Simulation summary

orthorhombic Ir6ScY5 (space group Cmmm) by r²SCAN => energy above hull (E_hull) 24 meV atom⁻¹, cohesive energy per atom 6.50 eV/atom, density of states at the Fermi level 0.30 per eV per atom, γ_band 8.5 mJ/(mol K²), ρ 11.74 g/cm^3, formation enthalpy with spin-orbit coupling -0.854 eV/atom
orthorhombic VGaO3 (space group Cmcm) by r2SCAN+U => vib. entropy (50 K) 2.5 J/(mol K), vib. entropy (100 K) 14.0 J/(mol K), vib. entropy (200 K) 47.0 J/(mol K), vib. entropy (298 K) 79.0 J/(mol K), vib. entropy (600 K) 151.5 J/(mol K), vib. entropy (1000 K) 212.0 J/(mol K)
tetragonal Ga2CuNiLa (space group P4/nmm) by r²SCAN => energy above hull (E_hull) 17 meV atom⁻¹, cohesive energy per atom 4.15 eV/atom, density of states at the Fermi level 0.71 per eV per atom, γ_band 8.40 mJ/(mol K²), ρ 7.46 g/cm^3
monoclinic Au6PtMn (space group C2/m) by r²SCAN => energy above hull (E_hull) 86 meV atom⁻¹, cohesive energy per atom 3.79 eV/atom, density of states at the Fermi level 0.33 per eV per atom, γ_band 6.16 mJ/(mol K²), ρ 17.57 g/cm^3, formation enthalpy with spin-orbit coupling -0.110 eV/atom